Na<sub>3</sub>SiSe<sub>4</sub> (space group P2<sub>1</sub>/c); r2SCAN+rVV10; cell volume V (64 atoms): 1646 Å³
Pb2HgO2Cl2 (space group C2/m); r2SCAN+rVV10; unit cell volume (Z = 2): 302.5 Å³
TaAmN<sub>3</sub> (space group Pnma); DFT-r2SCAN; cell volume (20 atoms): 251.6 Å³
Mn<sub>2</sub>Ca<sub>2</sub>N<sub>3</sub> (space group C2/m); DFT-r2SCAN; volume of the conventional unit cell (14 atoms): 186.2 Å³
CdZnO<sub>4</sub> (space group P2<sub>1</sub>/c); SCAN+rVV10; unit-cell volume: 130.5 Å³; number of atoms in the cell: 12
NbCuO<sub>3</sub> (space group R-3c); DFT-PBE; volume of the unit cell (hexagonal axes): 338.4 Å³; number of formula units Z: 6
Ruddlesden-Popper Fe<sub>2</sub>Sr<sub>3</sub>O<sub>6</sub>; DFT-HSE06; conventional cell volume (Z = 2): 302.9 Å³
In<sub>7</sub>Cu<sub>2</sub>Ag<sub>2</sub>Au (space group P2); DFT-PBEsol; cell volume: 238.5 Å³; number of atoms in the cell: 12; volume per atom: 19.88 Å³